Calculated properties

Within hybrid DFT (HSE06), the Hᵢ defect in YCuSe₂ (#10) is found to have a (+/-) level relative to the valence band maximum of 0.84 eV and a (+/-) level's depth below the conduction band minimum of 0.77 eV.

La₆BiSb₂Se₃ (#12) was studied in r2SCAN+rVV10, where its lanthanum 5d occupation number per atom equals 2.0, its lanthanum 4f occupation number per atom equals 0.2, its lanthanum 4f band centre (filled states only, Fermi level at zero) equals -2.05 eV, its bismuth 6s occupation number per atom equals 1.5, its bismuth 6s band centre (filled states only, Fermi level at zero) equals -10.80 eV and its bismuth 6p occupation number per atom equals 3.6.

MgNiSn (#62) was studied in DFT (r2SCAN), where its intensity reflection coefficient at 450 nm equals 42 %, its intensity reflection coefficient at 550 nm equals 41 %, its intensity reflection coefficient at 633 nm equals 49 % and its intensity reflection coefficient at 650 nm equals 51 %.

TiO₂ (#12) was studied in hybrid DFT (HSE06), where its calculated band gap E_g equals 3.80 eV. As measured, TiO2 (phase not stated) has a band gap of 3.2 eV (pure).

Within Boltzmann equation in r2SCAN+rVV10, Na₂MgSc₂Te₅ (#156) (temperature: 300) is found to have a Tr(κ_L)/3 at 300 K from DFT (r2SCAN) and the Boltzmann transport equation of 1.67 W m⁻¹ K⁻¹, a smallest eigenvalue of the κ_L tensor at 300 K (r2SCAN-BTE) of 0.65 W m⁻¹ K⁻¹, a lattice thermal conductivity anisotropy ratio κ_max/κ_min at 300 K (BTE, r2SCAN) of 3.36, a mean fractional phonon linewidth at T = 300 K from r²SCAN Boltzmann transport calculations of 2.80 % and a ratio of coherence conductivity κ_c to total lattice thermal conductivity κ_L at 300 K (BTE with the r2SCAN functional) of 8.00 %.

Within r2SCAN+rVV10 shifted to the HSE06 gap, Ba₂P₇I (#11) is found to have a n at 589 nm along the indicatrix axis 20° from the crystallographic c axis of 2.90, a refractive index at 589 nm in a direction 26° from the a axis of 2.92 and a real part of the refractive index for E ∥ b at 589 nm of 2.94.

P-4m2 AlGaAs2(112) [zincblende (110)] on Pm-3m BaSnO3(110), fit 4 was studied in r2SCAN+rVV10, where its work of separation equals 1.66 J/m², its shortest nearest-neighbor distance across the interface equals 1.80 Å and its interfacial dipole energy equals 1.00 eV.

Within PET-MAD-S 1.6 (machine-learned potential), Zn₄S₂SeTe (#99) is found to have a lowest zone-center optical phonon frequency (negative if imaginary) of -33.34 1/cm.

Na₄Np₃PuS₈ (#166) was studied in r2SCAN shifted to the HSE06 gap, where its calculated optical absorption onset relative to E_g equals 0.08 eV, its threshold energy for direct absorption of 10 per micrometer equals 1.57 eV, its linear absorption coefficient (direct transitions, 589 nm) equals 20 per μm and its ideal PCE at 0.5 μm absorber thickness (direct transitions only) equals 31.1 %.

RhCu (Pm-3m) was studied in optB86b-vdW, where its density of states within about 0.2 eV of the Fermi energy equals 1.405 states/eV per atom, its ⟨v_F⟩ equals 3.098 10⁵ m/s, its spin polarization ratio near the Fermi energy equals -24.28 % and its maximum site-projected spin moment equals 0.708 μ_B.

Within r2SCAN+rVV10, Mo2TeSe3 (P3m1) (at 300 K) is found to have an intragranular κ_lat along the a axis (grain size 100 nm) of 17 W m⁻¹ K⁻¹, a grain-interior phonon thermal conductivity parallel to b at 100 nm grain size of 17 W m⁻¹ K⁻¹ and an intragrain lattice thermal conductivity along c for a grain size of 100 nm of 0.48 W m⁻¹ K⁻¹.

Sc₂TaNbC₄ (#10) was studied in DFT (r2SCAN), where its principal EFG component V_zz at the Ta site equals -7.73 ×10²¹ V/m², its asymmetry parameter of the electric field gradient at Ta equals 0.12, its abs(C_Q) for Ta equals 592 MHz, its Ta NQR frequency ν_NQR (highest line) equals 127 MHz, its principal EFG component V_zz at the Nb site equals -3.22 ×10²¹ V/m² and its asymmetry parameter of the electric field gradient at Nb equals 0.04.

Sc₃Au₄Zn₂ (#38) was studied in DFT (r2SCAN), where its intensity reflection coefficient at 450 nm equals 50 %, its intensity reflection coefficient at 550 nm equals 56 %, its intensity reflection coefficient at 633 nm equals 60 % and its intensity reflection coefficient at 650 nm equals 60 %.

A (110) slab of Ir₂Co₂NiAl₅ (~8 Å thick ({101} of the parent tetragonal lattice), outermost Al replaced by Pt) was studied in DFT (LDA), where its density of states within about 0.2 eV of the Fermi energy equals 0.716 states/eV per atom, its spin polarization ratio near the Fermi energy equals -20.55 % and its maximum site-projected spin moment equals 1.062 μ_B.

Within DFT (r2SCAN), the (100) surface of SrAuIn4 (Cmcm) is found to have an E_vac − E_F of 3.84 eV.

a Re contact to Ga₂AsSb(110) was studied in DFT (r2SCAN), where its specific interfacial energy equals 1.36 J/m².